r²SCAN predicts that rhombohedral SrPt(BO3)2 (R-3, #148) has a phonon contribution to the entropy (T = 50 K) of 11 J/(mol K), a phonon contribution to the entropy (T = 100 K) of 41 J/(mol K), a phonon contribution to the entropy (T = 200 K) of 104 J/(mol K), a phonon contribution to the entropy (T = 298 K) of 159 J/(mol K), a phonon contribution to the entropy (T = 600 K) of 289 J/(mol K) and a phonon contribution to the entropy (T = 1000 K) of 403 J/(mol K). r²SCAN predicts that clinocervantite (SbO2) has a phonon contribution to the entropy (T = 50 K) of 0.16 k_B per atom, a phonon contribution to the entropy (T = 100 K) of 0.58 k_B per atom, a phonon contribution to the entropy (T = 200 K) of 1.52 k_B per atom, a phonon contribution to the entropy (T = 298 K) of 2.33 k_B per atom, a phonon contribution to the entropy (T = 600 K) of 4.11 k_B per atom and a phonon contribution to the entropy (T = 1000 K) of 5.58 k_B per atom. As measured, Sb2O4 (orthorhombic, Pna21) has a standard entropy of 127 J/(mol K). r2SCAN+U predicts that monoclinic BaYCoMnO5 (Cm, #8) has a phonon contribution to the entropy (T = 50 K) of 16.2 J/(mol K), a phonon contribution to the entropy (T = 100 K) of 57.6 J/(mol K), a phonon contribution to the entropy (T = 200 K) of 144.9 J/(mol K), a phonon contribution to the entropy (T = 298 K) of 215.1 J/(mol K), a phonon contribution to the entropy (T = 600 K) of 358.2 J/(mol K) and a phonon contribution to the entropy (T = 1000 K) of 469.8 J/(mol K). r²SCAN predicts that orthorhombic Ru7IrO16 (Immm, #71) has a phonon contribution to the entropy (T = 50 K) of 12 J/(mol K), a phonon contribution to the entropy (T = 100 K) of 62 J/(mol K), a phonon contribution to the entropy (T = 200 K) of 211 J/(mol K), a phonon contribution to the entropy (T = 298 K) of 358 J/(mol K), a phonon contribution to the entropy (T = 600 K) of 703 J/(mol K) and a phonon contribution to the entropy (T = 1000 K) of 991 J/(mol K). r²SCAN gives rhombohedral Ga2Hf5N3 (R-3m, #166) a phonon contribution to the entropy (T = 50 K) of 25 J/(mol K), a phonon contribution to the entropy (T = 100 K) of 91 J/(mol K), a phonon contribution to the entropy (T = 200 K) of 200 J/(mol K), a phonon contribution to the entropy (T = 298 K) of 280 J/(mol K), a phonon contribution to the entropy (T = 600 K) of 440 J/(mol K) and a phonon contribution to the entropy (T = 1000 K) of 564 J/(mol K). r²SCAN gives orthorhombic CaAg (Cmcm, #63) a phonon contribution to the entropy (T = 50 K) of 14.0 J/(mol K), a phonon contribution to the entropy (T = 100 K) of 36.6 J/(mol K), a phonon contribution to the entropy (T = 200 K) of 67.2 J/(mol K), a phonon contribution to the entropy (T = 298 K) of 86.4 J/(mol K), a phonon contribution to the entropy (T = 600 K) of 120.8 J/(mol K) and a phonon contribution to the entropy (T = 1000 K) of 146.2 J/(mol K). r2SCAN+U gives triclinic ZnV3O7 (P-1, #2) a phonon contribution to the entropy (T = 50 K) of 13 J/(mol K), a phonon contribution to the entropy (T = 100 K) of 46 J/(mol K), a phonon contribution to the entropy (T = 200 K) of 124 J/(mol K), a phonon contribution to the entropy (T = 298 K) of 196 J/(mol K), a phonon contribution to the entropy (T = 600 K) of 358 J/(mol K) and a phonon contribution to the entropy (T = 1000 K) of 491 J/(mol K). r²SCAN predicts that Sr2LuIrO6 (P21/c) has a phonon contribution to the entropy (T = 50 K) of 20 J/(mol K), a phonon contribution to the entropy (T = 100 K) of 70 J/(mol K), a phonon contribution to the entropy (T = 200 K) of 167 J/(mol K), a phonon contribution to the entropy (T = 298 K) of 243 J/(mol K), a phonon contribution to the entropy (T = 600 K) of 399 J/(mol K) and a phonon contribution to the entropy (T = 1000 K) of 522 J/(mol K). r²SCAN predicts that orthorhombic ZnSe2O5 (Pbcn, #60) has a phonon contribution to the entropy (T = 50 K) of 15.2 J/(mol K), a phonon contribution to the entropy (T = 100 K) of 52.8 J/(mol K), a phonon contribution to the entropy (T = 200 K) of 124.0 J/(mol K), a phonon contribution to the entropy (T = 298 K) of 180.8 J/(mol K), a phonon contribution to the entropy (T = 600 K) of 300.8 J/(mol K) and a phonon contribution to the entropy (T = 1000 K) of 397.6 J/(mol K). r2SCAN+rVV10 predicts that KHCO3 (P21/c) has a phonon contribution to the entropy (T = 50 K) of 11.4 J/(mol K), a phonon contribution to the entropy (T = 100 K) of 37.2 J/(mol K), a phonon contribution to the entropy (T = 200 K) of 79.8 J/(mol K), a phonon contribution to the entropy (T = 298 K) of 111.0 J/(mol K), a phonon contribution to the entropy (T = 600 K) of 180.6 J/(mol K) and a phonon contribution to the entropy (T = 1000 K) of 243.0 J/(mol K). As measured, KHCO3 (P21/c) has a standard entropy of 115.5 J/(mol K) (298 K). r2SCAN+rVV10 gives orthorhombic MgSb (Pbca, #61) a phonon contribution to the entropy (T = 50 K) of 11.4 J/(mol K), a phonon contribution to the entropy (T = 100 K) of 29.0 J/(mol K), a phonon contribution to the entropy (T = 200 K) of 56.4 J/(mol K), a phonon contribution to the entropy (T = 298 K) of 74.6 J/(mol K), a phonon contribution to the entropy (T = 600 K) of 108.4 J/(mol K) and a phonon contribution to the entropy (T = 1000 K) of 133.8 J/(mol K). r²SCAN gives RbCuHfSe2S (Cmcm) a phonon contribution to the entropy (T = 50 K) of 35.4 J/(mol K), a phonon contribution to the entropy (T = 100 K) of 93.0 J/(mol K), a phonon contribution to the entropy (T = 200 K) of 177.6 J/(mol K), a phonon contribution to the entropy (T = 298 K) of 233.4 J/(mol K), a phonon contribution to the entropy (T = 600 K) of 335.4 J/(mol K) and a phonon contribution to the entropy (T = 1000 K) of 411.0 J/(mol K).